According to r2SCAN meta-GGA, alpha-strontium pyrovanadate has a net magnetic moment of 0.00 μB per formula unit.

At the r²SCANh level, AlCu2Te2I [I-4m2, #119] shows a net moment of 0.00 μB/formula unit.

At the HSEsol level, Cu16Cs16PoSe15 [Fmm2, #42] shows a total magnetic moment per formula unit of 0.00 Bohr magnetons.

At the r2SCAN meta-GGA level, Ir2Ba3O9 [P63/mmc, #194] (remark: the magnetic order is undecided) shows a total magnetic moment of 0.00 μB/formula unit.

According to r2SCAN meta-GGA, FeNi2Ge [P21/m, #11] has a net magnetic moment of 0.00 μB/formula unit.

At the DFT (PBEsol) level, Cu8PtNi3Co2 [C2, #5] (remark: another spin order may be lower) shows a magnetic moment of 4.23 μB/formula unit.

According to r2SCAN meta-GGA, beta-strontium cyanamide has a total magnetic moment of 0.00 μB/formula unit.

According to r²SCAN+rVV10, HfCdY2Rb4O8 [Cmce, #64] has a total magnetization of 0.00 μB per formula unit.